We ran r2SCAN on Zn2AuInS4 (space group I-42m) and found that its volume of the conventional unit cell is 347.5 Å³ and its number of formula units Z is 2.

We ran r²SCAN+rVV10 on BiIn3S4 (bismuth indium sulfide) (space group #9) and found that its unit cell volume (32 atoms) is 813.1 Å³.